Reported measurements

- Al2La (C15 Cu2Mg type, Fd-3m, 24 atoms per cell): unit cell volume (measured) 540.3 Å³